Within r²SCAN, intermetallic NiRu$_{2}$Al$_{3}$ (Cmmm, No. 65) is found to have a conventional cell volume (12 atoms) of 153.4 Å³.
Within GGA-PBEsol, intermetallic SrCaMg$_{4}$ (P6$_{3}$mc, No. 186) is found to have a conventional cell volume of 348.0 Å³ and a number of formula units Z of 2.
BiO2 (C2/c) was studied in r2SCAN+D4, where its conventional cell volume (24 atoms) equals 337.9 Å³ and its volume per atom equals 14.08 Å³.
Within BLYP, WMoMgBaO$_{8}$ (I-4, No. 82) is found to have a conventional cell volume of 358.3 Å³ and a number of formula units Z of 2.
cubic perovskite MoBaO$_{3}$ (Pm-3m, No. 221) was studied in PBEsol+U, where its conventional cell volume equals 64.73 Å³, its number of atoms in the cell equals 5 and its volume per atom equals 12.95 Å³.
Al$_{2}$In$_{2}$PSb$_{3}$ (R3m, No. 160) was studied in PET-OMAD-S (machine-learned potential), where its conventional cell volume (hexagonal axes) equals 702.5 Å³ and its number of atoms in the cell equals 24.
the barium palladium carbide BaPdC$_{8}$ (Pmm2, No. 25) was studied in r2SCAN+rVV10, where its conventional cell volume equals 118.4 Å³ and its number of atoms in the cell equals 10.
Within GGA-PBEsol, AuCuIn2 (P-3m1) is found to have a conventional cell volume (Z = 1) of 80.12 Å³.
Within PET-OMAD-S (machine-learned potential), the magnesium tin sulfide Mg$_{4}$Sn$_{3}$S$_{7}$ (Imm2, No. 44) is found to have a conventional cell volume of 568.2 Å³, a number of atoms in the cell of 28 and a volume per atom of 20.29 Å³.
Within CHGNet 0.3.0 (machine-learned potential), Sc3NSe3 (P-62m) is found to have a conventional cell volume of 141.1 Å³, a number of formula units Z of 1 and a volume per atom of 20.16 Å³.
Within LDA, KAsF$_{6}$ (R-3, No. 148) is found to have a conventional cell volume (hexagonal axes) of 295.5 Å³, a number of atoms in the cell of 24 and a volume per atom of 12.31 Å³.
the aluminum nitride Al$_{2}$N (R-3m, No. 166) was studied in LDA, where its conventional cell volume (hexagonal axes, 18 atoms) equals 193.1 Å³.
Within GGA-PBE, ordered Hf$_{0.25}$Zr$_{0.75}$S$_{2}$ (C2/m, No. 12) is found to have a conventional cell volume (24 atoms) of 490.5 Å³ and a volume per atom of 20.44 Å³.
Within GGA-PBEsol, the calcium scandium oxide CaSc$_{2}$O$_{4}$ (P2$_{1}$/m, No. 11) is found to have a conventional cell volume (14 atoms) of 179.9 Å³ and a volume per atom of 12.85 Å³.
Within r²SCAN, CsAgGeF6 (P312) is found to have a conventional cell volume of 180.4 Å³ and a number of formula units Z of 1.
ordered inverse spinel SnZn$_{2}$O$_{4}$ (P4$_{1}$22, No. 91) was studied in r²SCAN, where its conventional cell volume equals 324.2 Å³ and its number of atoms in the cell equals 28.